Simulation summary

DFT (r2SCAN) gives orthorhombic lithium lead oxide (Li$_{4}$PbO$_{4}$) [No. 63] (element: Li) a binding energy of the most easily removed Li atom of 4.87 eV, a potential vs. Li metal for removing the least tightly bound Li atom of 4.87 V, a decrease in cell volume on removing the least strongly bound Li atom of -3.0 Å3 and a net magnetic moment of the cell with one Li atom removed relative to the pristine cell of 1 Bohr magnetons.